With r²SCAN+rVV10, we obtain for C₁₄H₁₄N₄O₃S [P2₁, No. 4] an electron density of states mass of 4.4 m_e, an effective density of conduction states at 300 K of 2.3e+20 per cm³, a distance to the next conduction band of 0.00 eV, a hole mass of 24 m_e, a hole density of states mass of 17 m_e and an effective density of valence states at 300 K of 1.8e+21 per cm³. With r²SCAN+rVV10, we obtain for EuRbPSe₄ [P2₁/m, No. 11] an electron density of states mass of 1.2 m_e, an effective density of conduction states at 300 K of 3.1e+19 per cm³, a distance to the next conduction band of its spin of 0.30 eV, a hole density of states mass of 40 m_e, an effective density of valence states at 300 K of 6.5e+21 per cm³ and a distance to the next valence band of its spin of 0.00 eV.